Calculated properties

formula  symmetry  functional  remark  Pugh's ratio B/G  longitudinal sound velocity v_L [km s⁻¹]  transverse acoustic velocity [km s⁻¹]  average speed of sound [km s⁻¹]  T_D [K]  minimum lattice thermal conductivity [W m-1 K-1]  measured
monoclinic BiLaO2Se  P21/m  r2SCAN  -  4.56  3.75  1.54  1.75  188  0.50  -
cubic ordered In0.25Al0.75Sb  P-43m  r²SCAN+rVV10  -  1.86  4.48  2.51  2.79  266  0.54  -
orthorhombic O3PbSr  -  r2SCAN  -  2.17  5.09  2.72  3.04  369  0.97  -
rhombohedral Al2Cl8NaTl  R-3  r²SCAN+rVV10  -  2.09  3.13  1.69  1.89  190  0.41  -
BaNd2CoS5  I4/mcm  r2SCAN  -  1.81  4.78  2.70  3.00  313  0.69  -
tetragonal AuIn4La5  P4/mmm  r2SCAN  metallic, and in good metals electrons carry most of the heat  2.48  3.29  1.68  1.89  180  0.38  -
cubic O7Sc2V2  Fd-3m  r²SCAN+U  -  2.18  8.99  4.80  5.36  732  2.2  -
Sr3SF3  R-3  r2SCAN  -  1.72  4.92  2.81  3.13  332  0.75  -
Ti6VGa  Amm2  r2SCAN  metallic, and in good metals electrons carry most of the heat  3.26  5.55  2.59  2.91  339  0.91  -
orthorhombic Ir5SrZn7  Imm2  r2SCAN  metallic, and in good metals electrons carry most of the heat  2.47  4.33  2.22  2.49  295  0.77  -
trigonal O8P2SrZr  P-3m1  r2SCAN  -  1.72  6.18  3.53  3.93  485  1.3  -
orthorhombic Cu3Ga2Pt3  Pmmm  r2SCAN  metallic, and in good metals electrons carry most of the heat  2.80  4.53  2.23  2.50  312  0.88  -
tetragonal Cu2GeSe4  I-42m  r2SCAN  metallic, and in good metals electrons carry most of the heat  3.45  3.19  1.46  1.64  173  0.43  -
CuGaSe2  P3m1  r2SCAN  metallic, and in good metals electrons carry most of the heat  2.56  4.22  2.14  2.40  254  0.60  CuGaSe2 (chalcopyrite, I-42d): Debye temperature 275 K
Ba3PS  P21/m  r²SCAN+rVV10  -  1.98  3.15  1.73  1.93  167  0.31  -
tetragonal CuNbPdTi  P4mm  r2SCAN  metallic, and in good metals electrons carry most of the heat  2.97  5.48  2.64  2.97  356  0.97  -
TlF  Pbcm  r²SCAN+rVV10  -  2.42  1.97  1.02  1.14  124  0.30  -
Sr11Ru4O24  I41/a  r2SCAN  -  2.11  5.56  3.00  3.34  414  1.1  -
NiGaGe  R-3m  r2SCAN  metallic, and in good metals electrons carry most of the heat  2.91  4.82  2.34  2.63  319  0.88  -
Sc3AlSi2  Immm  r2SCAN  metallic, and in good metals electrons carry most of the heat  1.42  7.65  4.61  5.10  572  1.3  -
hexagonal AgO2Y  P63/mmc  r2SCAN  -  3.79  5.21  2.30  2.60  304  0.84  -
PrOBr  P4/nmm  r2SCAN  -  1.46  3.26  1.95  2.16  231  0.51  -
trigonal CeCrO8P2  P-3  r²SCAN+U  -  1.18  5.78  3.64  4.01  524  1.4  -
monoclinic Ag2La4N  C2/m  r2SCAN  metallic, and in good metals electrons carry most of the heat  3.17  3.33  1.57  1.77  175  0.40  -